First-principles data

DFT-r2SCAN predicts that Au1 Rh1 Se4 (space group P2/m) has a bulk over shear modulus of 1.45, a longitudinal sound speed of 3.56 km/s, a transverse sound speed of 2.13 km/s, a mean sound speed of 2.36 km/s, a Debye temperature of 250 K and a minimum lattice thermal conductivity of 0.55 W/(m K).

r2SCANh gives NaTlS2 (space group R-3m) a magnetic moment of 0.00 μB per atom.

r2SCAN+rVV10 gives Sn6PTe3Se2 (space group C2/m) a states at the Fermi level of 0.31 per eV per atom.

DFT-r2SCAN gives Sc3Cu2 (space group P4/mmm) a plasma frequency of 3.50 eV, a rms Fermi velocity of 3.49 ×10⁵ m/s, a resistivity times mean free path of 15.3 ×10⁻¹⁶ Ω m², a lowest plasma frequency of 1.28 eV, a highest plasma frequency of 4.19 eV and a resistivity times mean free path along best axis of 10.9 ×10⁻¹⁶ Ω m².

DFT-HSE06 predicts that the Mg-C pair (Mg$_\text{Ga}$–C$_\text{Ga}$) in hexagonal GaN has a net spin moment (charge +1) of 1 μB and a net spin moment (charge 0) of 0 μB.

r2SCAN+U gives NpAmO3 (space group Pnma) a sizes of spin moments (with spin-orbit coupling, Np) of 2.69 μB, a sizes of spin moments (with spin-orbit coupling, Am) of 5.78 μB and a net spin moment (with spin-orbit coupling) of 9.72 μB per formula unit.

r2SCAN+rVV10 with HSE06 band edges gives Sn(100)/KBr(001) an electron barrier of 2.81 eV.

r2SCAN+SOC predicts that Co1 Ga1 Ir1 Ti1 (space group F$\bar{4}$3m) has a magnetic anisotropy constant of 0.18 MJ/m³ and a magnetic anisotropy energy of 0.060 meV per magnetic atom.